Simulation summary

r2SCAN+rVV10 run on film of WSi2 (001) on Bi2MgO6 (100) finished: shortest distance across = 1.57 Å, interface dipole = -2.73 eV
r2SCAN+rVV10 run on film of hexagonal C (0001) on AlInAs2 (100) [zincblende (110)], lattice match 2 finished: shortest distance across = 3.60 Å, interface dipole = -0.226 eV
r2SCAN+rVV10 run on P21/m ZrTe3(001) on P63/mmc BaAgP(11-20), fit 2 finished: shortest distance across = 2.64 Å, interface dipole = 1.51 eV
r2SCAN+rVV10 run on film of Ag (110) on SnSe (100) (Pnma) finished: shortest distance across = 2.72 Å, interface dipole = 0.286 eV
r2SCAN+rVV10 run on film of FeAl3Si2 (100) on ScNbO4 (110) finished: shortest distance across = 1.71 Å, interface dipole = 1.23 eV
r2SCAN+rVV10 run on film of SiC2N4 (100) on BaHfN2 (001) finished: shortest distance across = 2.84 Å
r2SCAN+rVV10 run on film of LuPd (110) on ZnSe (110) finished: shortest distance across = 2.48 Å, interface dipole = -0.96 eV
r2SCAN+rVV10 run on P4mm BaTiO3(100) on I41/amd BaCu2O2(001) finished: shortest distance across = 1.89 Å